Y5Mo2O12 (Pmn2_1, No. 31) by r2SCAN+U -> shear modulus 71.3 GPa, Young's modulus 186 GPa, Poisson ratio 0.31, density 5.47 g/cm³, hydrostatic bulk modulus 160 GPa, universal anisotropy index 0.15
V3Mn4Fe (P4/mmm, No. 123) by r2SCAN with spin–orbit coupling -> spin magnetisation 0.75 T
Bi3GaO6 (P2_1/c, No. 14) by r²SCAN -> theoretical least direct gap 2.56 eV, theoretical band gap with spin-orbit coupling 2.15 eV
cubic TmMg(110)/cubic CdF2(110) interface by r2SCAN+rVV10 with HSE06 band edges (remark: this method failed a lab check: a barrier's change between two metals on one substrate; 4f levels left out) -> electron barrier -0.0986 eV, hole barrier 5.32 eV
Nb5Mn4P4 (I4/m) by r²SCAN -> theoretical band gap 0.0 eV
AgAu2Cu5 (Cmmm, No. 65) by GGA-PBEsol -> bulk modulus 163 GPa
CsCdH (Cmcm, No. 63) by r2SCAN+rVV10 -> nearest neighbours (Cd–H) 1.94 Å, nearest neighbours (Cs–H) 3.22 Å
HgZn2Te3 (Imm2, No. 44), temperature: 600, bands: hse06, carriers: holes, doping: 19 by phonons at Γ and the response to a field (r2SCAN) -> static permittivity, as AMSET was given it 13.9, polar phonon's effective energy 15 meV
HgBeS2 (Pna21) by r²SCAN (remark: signs depend on the cell's orientation) -> ions' part of the Pockels coefficient (r33) 2.67 pm/V, ions' part of the Pockels coefficient (r23) -2.71 pm/V, ions' part of the Pockels coefficient (r42) -1.04 pm/V, ions' part of the Pockels coefficient (r51) -1.73 pm/V, ions' part of the Pockels coefficient (r13) -0.57 pm/V
Ba2AgCo3F12 (C2/m, No. 12) by r2SCAN+U -> elastic constant (C46) 4.8 GPa
tetragonal Pt2MnGa by r²SCAN -> field gradient Vzz (Mn) -2.30 ×10²¹ V/m², field gradient's asymmetry (Mn) 0.00, quadrupole coupling size (Mn) 18.4 MHz, highest NQR line (Mn) 5.51 MHz, field gradient Vzz (Ga) -0.80 ×10²¹ V/m², field gradient's asymmetry (Ga) 0.00
ordered HgTe0.8S0.2 (R3m, No. 160) by r2SCAN with spin–orbit coupling (remark: The undoped crystal's own electrons and holes change the coefficient by 10 μV/K or more up to 10¹⁹ per cm³ at 300 K, up to 10²⁰ at 600 K and up to 10²⁰ at 900 K, and the second set's often at heavier doping and lower temperature too. Those values, of which some even have their sign reversed, hang on the gap, and on giving electrons and holes the same relaxation time. r2SCAN usually makes a gap too narrow) -> undoped Seebeck coefficient (a, 300 K) 25 μV/K, undoped Seebeck coefficient (a, 900 K) 1 μV/K
Mg6SnO8 (Fm-3m, No. 225) by r²SCAN -> nearest neighbours (Sn–O) 2.04 Å, nearest neighbours (Mg–O) 2.13 Å
NaBa4Ru3O12 (P6_3mc, No. 186) by r²SCAN -> mean on site force constant (Na) 101 N/m, mean on site force constant (Ba) 81 N/m, mean on site force constant (Ru) 556 N/m, mean on site force constant (O) 180 N/m
Mg6GaO8 (Fm-3m, No. 225) by r²SCAN -> nearest neighbours (Ga–O) 1.97 Å, nearest neighbours (Mg–O) 2.10 Å
vertical SnSe2/SiH heterostructure of monolayers by HSE06 with r2SCAN's spin-orbit shift (remark: unreliable, as it has next to no gap) -> theoretical lower sheet's gap 2.91 eV, theoretical upper sheet's gap 1.45 eV
CsCoNpSe3 (Cmcm, No. 63) by HSE -> theoretical least direct gap 0.84 eV
Zr3Co3Zn (Cmcm) by r²SCAN -> field gradient Vzz (Zn) 8.70 ×10²¹ V/m², field gradient's asymmetry (Zn) 0.51, quadrupole coupling size (Zn) 25.7 MHz, highest NQR line (Zn) 7.37 MHz
GeAs3 (R-3m) by r2SCAN+rVV10 -> mean Bader basin volume (Ge) 19.3 Å³, mean Bader basin volume (As) 22.1 Å³
Ba2MgSeO6 (Fm-3m), on the lattice of Ba2MgTeO6 by v2-sregTM -> theoretical band gap 0.8 eV
indium antimonide-IV (Cmcm, No. 63) by PBEsol with spin–orbit coupling -> resistivity rise at 300 K 0.34 % per K, resistivity at 77 K 4.7 μΩ cm, resistivity of 8nm wire along best of three axes at 300 K 22 μΩ cm, current weighted mean free path at 300 K 8.0 nm, Drude lifetime at 300 K 6.8 fs, electronic thermal conductivity by Wiedemann Franz at 300 K 34 W/(m K)
magnesium selenate (Cmcm, No. 63), Zn substituting for Mg (Zn_Mg), host decomposition products as atomic reservoirs by r2SCAN with HSE06 band edges -> formation energy with Fermi level at valence band top (charge 0) 0.29 eV
MoReS4, sheet by WC -> density of states within about 0.2 eV of the Fermi level 0.589 states/eV per atom
MgTi4S8 (R-3m, No. 166), N substituting for S (N_S) (3-fold site), 1/32 substitution by HSE -> density of states within about 0.4 eV of the Fermi level 0.307 states/eV per atom
Ba2HfS4 (P2_1/m, No. 11) by r2SCAN+rVV10 shifted to the HSE06 gap -> refractive index at long wavelengths 2.19, electronic permittivity 4.80, refractive index at 589 nm 2.29, birefringence at long wavelengths 0.032, birefringence at 589 nm 0.033, Abbe number 16
Sr2Ca(BO3)2 (R-3m), N on O's site by r2SCAN with HSE06 band edges (remark: The perfect crystal gains by a distortion that a defect or a carrier set off in another calculation, so it is probably unstable at 0 K, and these numbers are for the undistorted form) -> zero phonon line (electron capture at charge 0) 2.77 eV, relaxation energy (electron capture at charge 0) 1.17 eV, mean phonon energy (electron capture at charge 0) 76 meV, lower bound on the Huang Rhys factor (electron capture at charge 0) 15.3, classical barrier to nonradiative capture (electron capture at charge 0) 0.55 eV, emission peak if radiative (electron capture at charge 0) 1.60 eV
TcAg2Zn (P2/m) by r²SCAN -> net magnetic moment 0.0 μB/atom
B_Ge or B_Si substitutional defect at the PtSi(110)/Si0.5Ge0.5(111) interface, 0.63×10¹⁴ cm⁻² by r²SCAN (remark: an idealized interface; this method failed its lab check) -> segregation energy (from the interior of Si0.5Ge0.5) -0.51 eV, segregation energy (from the interior of PtSi) -0.94 eV
CaCl2-type platinum dioxide by SG4 -> lowest optical phonon at the zone centre (negative if imaginary) 178.4 cm⁻¹
C7H5FeNO5 (P2_1/c, No. 14) by r2SCAN+rVV10 -> volume 10 Å³/atom
Ce(OH)2Cl (P2_1/m, No. 11) by r2SCAN+U -> bulk over shear modulus 2.02, longitudinal sound speed 4.55 km/s, transverse sound speed 2.48 km/s, mean sound speed 2.77 km/s, Debye temperature 350 K, minimum lattice thermal conductivity 0.95 W/(m K)
AgMg2AlS4 (I-42m, No. 121), holes by HSE06 with spin–orbit coupling -> highest power factor over relaxation time (300 K) 19 ×10¹⁰ W/(m K² s), highest power factor over relaxation time (600 K) 30 ×10¹⁰ W/(m K² s), highest power factor over relaxation time (900 K) 35 ×10¹⁰ W/(m K² s)